{"formula": "Ba2Ni2As2N", "sg": "P-1", "xc": "PBEsol+DMFT", "electronic specific heat coefficient [mJ/(mol K²)]": 11.662}
{"formula": "Rh3SbTe", "sg": "Cmcm", "case": "temperature: 300", "xc": "PET-OMat, anharmonic (SCPH), at 300 K, on a structure that the potential relaxed and DFT didn't", "volume at 300 K from SCPH with a machine-learned potential [Å³ per atom]": 18.27, "vibrational entropy at 300 K from SCPH with a machine-learning potential [J/(mol K)]": 189.0}